tetragonal La2AuSn8 (No. 123) by r²SCAN → L* value 88, a* value 1, CIELAB b* 5, CIELAB chroma C* 5
cubic Rh2Cm2O7 (No. 227) by r²SCAN → L* value 53, a* value -2, CIELAB b* -15, CIELAB chroma C* 15
cubic ScCoNiZn (No. 216) by r²SCAN → L* value 81, a* value -1, CIELAB b* 6, CIELAB chroma C* 6
YCu2 (P6/mmm) by r²SCAN → L* value 87, a* value 2, CIELAB b* 27, CIELAB chroma C* 27
orthorhombic Y3SnS2 (No. 71) by r²SCAN → L* value 65, a* value 1, CIELAB b* -2, CIELAB chroma C* 2
Ni5CuZn3 (P-62m) by r²SCAN → L* value 81, a* value 0.00, CIELAB b* 13, CIELAB chroma C* 13
Au6Bi5 (Cmmm) by r²SCAN → L* value 87, a* value -1, CIELAB b* 3, CIELAB chroma C* 3
tetragonal CaMg9Zn2 (No. 141) by r²SCAN → L* value 92, a* value 0.00, CIELAB b* -1, CIELAB chroma C* 1
tetragonal U2Co2Sn (No. 127) by r²SCAN → L* value 80, a* value 0.00, CIELAB b* 2, CIELAB chroma C* 2
rhombohedral RhS2Br12 (No. 166) by r2SCAN+rVV10 → L* value 63, a* value -3, CIELAB b* -4, CIELAB chroma C* 5
BaMg2In (P4/nmm) by r²SCAN → L* value 83, a* value 1, CIELAB b* 5, CIELAB chroma C* 6
tetragonal NdCu4Al8 (No. 139) by r²SCAN → L* value 83, a* value 1, CIELAB b* -2, CIELAB chroma C* 2
hexagonal LaPtGe (No. 187) by r²SCAN → L* value 71, a* value 11, CIELAB b* 8, CIELAB chroma C* 14
rhombohedral La3Pt8Cu (No. 160) by r²SCAN → L* value 78, a* value -4, CIELAB b* 2, CIELAB chroma C* 4
Ca6CuIn5 (Cmmm) by r²SCAN → L* value 80, a* value 2, CIELAB b* 2, CIELAB chroma C* 3
rhombohedral Sc5Ti3N8 (No. 166) by r²SCAN → L* value 49, a* value -14, CIELAB b* -10, CIELAB chroma C* 18
tetragonal Y2Au3GaAl4 (No. 115) by r²SCAN → L* value 76, a* value 1, CIELAB b* 0.00, CIELAB chroma C* 1
hexagonal TiMoGaC (No. 187) by r²SCAN → L* value 74, a* value 5, CIELAB b* -2, CIELAB chroma C* 5
tetragonal TaCuZn2 (No. 99) by r²SCAN → L* value 74, a* value -2, CIELAB b* -3, CIELAB chroma C* 3
tetragonal Y2MgCo2 (No. 127) by r²SCAN → L* value 80, a* value 0.00, CIELAB b* -3, CIELAB chroma C* 3
Ti6O (P-31m) by r²SCAN → L* value 80, a* value -1, CIELAB b* 1, CIELAB chroma C* 1
cubic Sr2AgZn (No. 225) by r²SCAN → L* value 69, a* value 13, CIELAB b* -10, CIELAB chroma C* 16
tetragonal MgPd4 (No. 87) by r²SCAN → L* value 82, a* value 1, CIELAB b* 5, CIELAB chroma C* 5
tetragonal RhPd6Au (No. 123) by r²SCAN → L* value 87, a* value 1, CIELAB b* 2, CIELAB chroma C* 3